Calculated properties

defect chalcopyrite CdGa2Se4 in I-4 | r2SCAN+rVV10 | cell volume V 357.1 Å³ | number of formula units Z 2 | volume per atom 25.51 Å³
Sc$_3$Hf$_3$MnTe$_2$ in #189 | PBEsol | cell volume (Z = 1) 184.9 Å³
BaCaPb in #62 | r2SCAN | unit-cell volume 467.2 Å³ | number of atoms in the cell 12
LiEuGa in #186 | PBE+U | conventional cell volume 603.6 Å³ | number of formula units Z 8 | volume per atom 25.15 Å³